Simulation summary

* monoclinic CoF<sub>4</sub> (cobalt tetrafluoride) (P2<sub>1</sub>/c): r2SCAN+U cell volume V 122.5 Å³, number of atoms in the cell 10
* rhombohedral PtPdNi<sub>2</sub>O<sub>6</sub> (R3): r2SCAN+U cell volume V (hexagonal axes) 313.5 Å³, number of formula units Z 3
* orthorhombic CaSr<sub>2</sub>NAs (Imma): DFT-PBEsol cell volume V 481.8 Å³, number of atoms in the cell 20, volume per atom 24.09 Å³
* BeAg2SnSe4 (I-4): SOGGA cell volume V 376.5 Å³, number of atoms in the cell 16, volume per atom 23.53 Å³
* rhombohedral TlScB (R-3m): DFT-r2SCAN cell volume V (hexagonal axes, Z = 6) 305.3 Å³
* tetragonal InSbSe<sub>2</sub> (P4/mmm): DFT-PBEsol cell volume V (4 atoms) 100.7 Å³
* tetragonal Ga<sub>2</sub>Mn<sub>2</sub>Y (I4/mmm): PET-OMat-S (machine-learned potential) (remark: not the ground state) cell volume V 172.5 Å³, number of formula units Z 2, volume per atom 17.25 Å³
* orthorhombic In<sub>2</sub>NP (Pmc2<sub>1</sub>): DFT-r2SCAN cell volume V (8 atoms) 161.5 Å³, volume per atom 20.19 Å³
* monoclinic HgCd<sub>5</sub>S<sub>6</sub> (Cm): PET-OMat-S+D3(BJ) (machine-learned potential) cell volume V 607.6 Å³, number of atoms in the cell 24
* monoclinic WAs<sub>2</sub> (tungsten diarsenide) (C2/m): CHGNet 0.3.0 (machine-learned potential) cell volume V (12 atoms) 209.6 Å³, volume per atom 17.47 Å³
* hexagonal CoNi<sub>2</sub>Se<sub>3</sub> (P6<sub>3</sub>/mcm): DFT-r2SCAN cell volume V (12 atoms) 191.8 Å³
* Mg2Ni2Si3 (C2/m): DFT-PBEsol cell volume V (14 atoms) 194.4 Å³